Simulation summary

[WC] Mg₂PbGeAs₄ (I4̄, no. 82): cell volume V (16 atoms) = 436.3 Å³
[DFT (r2SCAN)] CaAg₄P₂ (P4₂/mnm, no. 136): unit-cell volume (14 atoms) = 261.3 Å³, volume per atom = 18.67 Å³